Calculated properties

[DFT (PBEsol)] WCoP in Pnma, compare: mixture: volume V from the PBE functional revised for solids (PBEsol) = 11.85 Å³ per atom, PBEsol formation enthalpy ΔH_f at 0 K = -0.559 eV per atom